First-principles data

compound  symmetry  functional  lattice constant a [Å]  lattice constant b [Å]  lattice constant c [Å]  density [g/cm³]  mean distance to the nearest neighbour [Å]  β of the conventional cell [°]
Ti2TaSiGe5  C2  r²SCAN  4.896  8.458  6.750  7.935  2.637  90.05